First-principles data

1. Ba2Pt4RhSb3 (P-4m2, no. 115): r2SCAN unit cell volume (Z = 1) 233.4 Å³, volume per atom 23.34 Å³
2. ZrS (P63/mmc): r2SCAN conventional cell volume 70.89 Å³, number of atoms in the cell 4
3. Cu3Ga5P2Se6 (I-43m, no. 217): r2SCAN+rVV10 volume of the conventional unit cell 1352 Å³, number of atoms in the cell 64, volume per atom 21.13 Å³
4. CdNaO2Rb (C2/c, no. 15): SCAN+rVV10 unit cell volume 354.3 Å³, number of formula units Z 4
5. C10H3Br2Cl2IN2 (P1, no. 1): r2SCAN+D3(BJ) unit cell volume (Z = 2) 665.6 Å³
6. AlB2-type B2Sc: r2SCAN unit cell volume 30.21 Å³, number of atoms in the cell 3
7. AlB2O6Y (C2/c, no. 15): r2SCAN unit-cell volume 344.8 Å³, number of formula units Z 4
8. Co2GdSi2 (I4/mmm, no. 139): MACE-MPA-0 (machine-learned potential) unit cell volume 149.7 Å³, number of atoms in the cell 10
9. CeK2PbS4 (P2/m, no. 10): r2SCAN+rVV10 unit-cell volume 219.5 Å³, number of formula units Z 1
10. La3MgO (Pm-3m, no. 221): PET-OMAD-S (machine-learned potential) volume of the unit cell 132.2 Å³, number of atoms in the cell 5
11. Bi4InRb2Ti3 (R-3m, no. 166): r2SCAN+rVV10 unit cell volume (hexagonal axes, Z = 3) 913.2 Å³
12. HgTe2Zr (R-3m, no. 166): PET-OMAD-S (machine-learned potential) cell volume V (hexagonal axes, 12 atoms) 335.5 Å³
13. CuRu4Ti3 (Pmmm, no. 47): MACE-MPA-0 (machine-learned potential) unit cell volume (8 atoms) 113.4 Å³
14. CuTe (P4/nmm, no. 129): r2SCAN+D4 volume of the conventional unit cell (4 atoms) 91.08 Å³, volume per atom 22.77 Å³
15. AgAl4Ni (P3m1, no. 156): PET-OMat-S (machine-learned potential) volume of the unit cell 91.52 Å³, number of formula units Z 1
16. CaGe2Hf (P21/m, no. 11): r2SCAN volume of the conventional unit cell 1724 Å³, number of formula units Z 20
17. cubic Nb3Sn: B3LYP conventional cell volume (Z = 2) 152.4 Å³
18. AgAu2BaCa (I-4m2, no. 119): PET-OMAD-S (machine-learned potential) unit cell volume (Z = 2) 258.5 Å³
19. Cs3H2F (Immm): r2SCAN unit-cell volume (Z = 2) 362.3 Å³
20. As5CrLa3 (P63/mcm, no. 193): r2SCAN volume of the conventional unit cell 417.2 Å³, number of formula units Z 2, volume per atom 23.18 Å³
21. BaSrAl4 (F-43m): r2SCAN+D3(BJ) cell volume V (24 atoms) 581.7 Å³
22. C8MoSi3Ta4 (P3m1, no. 156): PBEsol cell volume V (Z = 1) 198.9 Å³
23. SnTa2Zn (Pmmm, no. 47): PBE cell volume V 72.70 Å³, number of atoms in the cell 4, volume per atom 18.18 Å³
24. As2In4NP (P3m1, no. 156): PBEsol unit cell volume 192.7 Å³, number of atoms in the cell 8